{"compound": "B₆Ba₃Ca₂N₁₂Na₂Sr₃", "space_group": "R3̄m", "system": "(101̄0) surface", "method": "r2SCAN", "surface energy per unit area [J/m^2]": 0.94}
{"compound": "Ca₂LaSr₈", "space_group": "C2/m", "method": "r2SCAN", "calculated electronic band gap [eV]": 0.00}
{"compound": "Li2CaAl2Ge2", "space_group": "R-3m", "method": "r2SCAN", "formation enthalpy [eV per atom]": -0.45}
{"compound": "AlLa₂MgN", "space_group": "P4/mmm", "method": "r2SCAN", "absolute value of eQV_zz/h at the magnesium nucleus [MHz]": 14.6, "highest nuclear quadrupole resonance frequency of magnesium [MHz]": 4.39, "electric field gradient Vzz at Al [×10²¹ V/m²]": -0.15, "Al quadrupolar asymmetry parameter ηQ": 0.00, "absolute value of eQV_zz/h at the aluminum nucleus [MHz]": 0.534, "highest nuclear quadrupole resonance frequency of aluminum [MHz]": 0.160}
{"compound": "AlCa₃N", "space_group": "Pm3̄m", "method": "r2SCAN", "real part of the relative permittivity at 633 nm": 1.1, "absorptive part ε2 of the complex permittivity for 633 nm light": 5.7}
{"compound": "CaRh₂Sb₂", "space_group": "C2/m", "method": "r2SCAN", "Ca-3d N(EF) per eV per Ca atom": 0.18, "Rh-4d N(EF) per eV per Rh atom": 0.37, "Sb-5s N(EF) per eV per Sb atom": 0.038, "Sb-5p N(EF) per eV per Sb atom": 0.26}
{"compound": "HfO₄Zr", "space_group": "Cmmm", "system": "point defect Oᵢ", "method": "HSE06", "trap level Et − Ev (0/2−) [eV]": 2.28, "trap depth Ec − Et (0/2−) [eV]": 3.03}
{"compound": "Al₄Li₉", "space_group": "C2/m", "method": "r2SCAN", "ε2 at 3 eV excluding the intraband (Drude) term": 17, "ε2 at 5 eV excluding the intraband (Drude) term": 2.7}
{"compound": "N₂OZr₂", "space_group": "P1", "system": "point defect S_N, Wyckoff site 1a, (x, y, z) = (0.49, 0.8, 0.52), atomic chemical potentials minimizing the defect formation energy", "method": "r2SCAN with HSE06 band edges", "defect formation energy at the valence band maximum (q = +1) [eV]": 0.23, "defect formation energy at the valence band maximum (q = 0) [eV]": 2.87}
{"compound": "BaAg2SiTe3S", "space_group": "Cm", "method": "HSE06 + spin-orbit coupling", "600 K intrinsic carrier concentration [cm⁻³]": 9.7e+13, "900 K intrinsic carrier concentration [cm⁻³]": 1.2e+16}
{"compound": "BC₂Lu₂", "space_group": "I4/mmm", "method": "r2SCAN", "magnetization M [μB/atom]": 0.00}
{"compound": "Ba₃N₆SrTc₂", "space_group": "P3̄m1", "method": "r2SCAN + spin-orbit coupling", "spin splitting of the valence band [meV]": 0.00, "spin-splitting coefficient αVB [eV Å]": 0.00, "spin-orbit-induced spin splitting in the conduction band [meV]": 0.00, "conduction-band spin-splitting constant α [eV Å]": 0.00}
{"compound": "BaSe₄Y₂", "space_group": "Pnma", "system": "temperature: 300 K", "method": "r2SCAN+rVV10", "median velocity of phonons carrying heat along the worst-conducting direction [km s⁻¹]": 1.4, "median lifetime of phonons carrying heat along the worst-conducting direction [ps]": 14}
{"compound": "Al₃Ge₄Sr₂", "space_group": "Cmce", "method": "r2SCAN", "worst-axis ρ0λ [×10⁻¹⁶ Ω m²]": 54.9}
{"compound": "VF5", "space_group": "Pnma", "method": "r2SCAN+rVV10", "nearest-neighbour bond length d(V–F) [angstrom]": 1.70}
{"compound": "Ga₄LiY", "space_group": "P6̄m2", "method": "HSE06 + spin-orbit coupling", "Seebeck coefficient α at 300 K without doping [μV K⁻¹]": -14, "Seebeck coefficient α at 600 K without doping [μV K⁻¹]": -25, "Seebeck coefficient α at 900 K without doping [μV K⁻¹]": -33}
{"compound": "La2Ru12P7", "space_group": "P-6", "method": "r2SCAN", "ε2 at 0.5 eV excluding the intraband (Drude) term": 41, "ε2 at 0.75 eV excluding the intraband (Drude) term": 38, "ε2 at 1 eV excluding the intraband (Drude) term": 30, "ε2 at 1.25 eV excluding the intraband (Drude) term": 35, "ε2 at 1.5 eV excluding the intraband (Drude) term": 30, "ε2 at 2 eV excluding the intraband (Drude) term": 23}
{"compound": "Co₈InSc₃", "space_group": "P3m1", "method": "r2SCAN", "electronic DOS at the Fermi energy [per eV per atom]": 0.91}
{"compound": "CN₂O₂Pr₂", "space_group": "P3̄m1", "method": "r2SCAN", "electron effective mass in the ab plane [m0]": 0.82, "electron effective mass along [001] [m0]": 3.5}
{"compound": "SSeSn", "space_group": "Pbcm", "method": "PBEsol+D3(BJ)", "total energy with respect to the Ima2 configuration with 71% unlike-atom pairs [meV atom⁻¹]": -4.637}
{"compound": "FeNi₁₄Zn", "space_group": "Amm2", "method": "r2SCAN", "volume per atom [Å^3/atom]": 10.7}
{"compound": "Au₃Ca₂PdZn₄", "space_group": "P4̄m2", "method": "r2SCAN", "formation enthalpy [eV per atom]": -0.56}
{"compound": "RbBa4Sb3O", "space_group": "I4/mcm", "system": "electrons", "method": "r2SCAN + spin-orbit coupling", "remark": "The undoped crystal's own electrons and holes change the coefficient by 10 μV/K or more up to 10¹⁸ per cm³ at 900 K, and the second set's often at heavier doping and lower temperature too. Those values hang on the gap, and on giving electrons and holes the same relaxation time. r2SCAN usually makes a gap too narrow. HSE06 gives these bands a gap of 1.51 eV", "Seebeck coefficient at 300 K and a carrier concentration of 1e+18 cm⁻³ [μV K⁻¹]": -708, "Seebeck coefficient at 300 K and a carrier concentration of 1e+19 cm⁻³ [μV K⁻¹]": -510, "Seebeck coefficient at 300 K and a carrier concentration of 1e+20 cm⁻³ [μV K⁻¹]": -311, "Seebeck coefficient at 300 K and a carrier concentration of 1e+21 cm⁻³ [μV K⁻¹]": -106}
{"compound": "OZn", "system": "Ag_Zn–Si_Zn", "method": "PBE0", "trap level Et − Ev (2+/+) [eV]": 0.74}
{"compound": "MoSiTi", "space_group": "Pnma", "system": "point defect Re_Mo, 1-in-8 replacement", "method": "PBEsol", "density of states N(E) averaged over approximately EF ± 0.4 eV [states/eV per atom]": 0.567}
{"compound": "GaMnNiPt", "space_group": "F4̄3m", "method": "PBEsol", "remark": "without LO-TO splitting", "top zone-centre optical mode [1/cm]": 232}
{"compound": "K5AgO2S", "space_group": "P4/mmm", "system": "F on S's site, in the growth that favours it most", "method": "r2SCAN+rVV10 with HSE06 band edges", "remark": "further charges may be stable", "defect formation energy at the valence band maximum (q = +1) [eV]": -0.65, "defect formation energy at the valence band maximum (q = 0) [eV]": 2.05, "defect formation energy at the valence band maximum (q = -1) [eV]": 5.26}
{"compound": "Co₂FeGa₄", "space_group": "I4/mmm", "system": "biaxially strained by +1.2% in the (001) plane", "method": "PBEsol", "cell parameter a [angstrom]": 5.670, "density ρ [g/cm³]": 8.327, "avg. NN distance rNN [angstrom]": 2.447, "shortest bond length from Ga to its first coordination sphere [angstrom]": 2.447, "longest Ga bond length in the first coordination shell [angstrom]": 2.447, "out-of-plane strain ε⊥ for the (001) orientation [%]": -1.385}
{"compound": "B₂IrNi₃", "space_group": "C2/m", "method": "r2SCAN", "modulus of rigidity (G) [GPa]": 69.1, "modulus of elasticity in tension [GPa]": 189, "Poisson ratio": 0.37, "density ρ [g/cm³]": 10.7, "incompressibility K [GPa]": 228, "Ranganathan–Ostoja-Starzewski anisotropy index": 4.1}
{"compound": "Ca₄O₂₀Si₄SnTi₃", "space_group": "P1̄", "method": "r2SCAN", "energy above the ground-state hull [meV atom⁻¹]": 1, "cohesive energy [eV per atom]": 6.34, "density ρ [g/cm³]": 3.79, "DFT+SOC formation energy [eV per atom]": -3.178}
{"compound": "MnHf4N5", "space_group": "I4/m", "method": "r2SCAN", "Mn-3d N(EF) per eV per Mn atom": 0.20, "Hf-5d N(EF) per eV per Hf atom": 0.32, "N-2p N(EF) per eV per N atom": 0.065}
{"compound": "melilite-type Ca₂Ge₂O₇Zn", "method": "r2SCAN", "⟨V_Bader⟩(Ca) [Å³]": 12.8, "⟨V_Bader⟩(Zn) [Å³]": 10.1, "⟨V_Bader⟩(Ge) [Å³]": 8.3, "⟨V_Bader⟩(O) [Å³]": 15.9}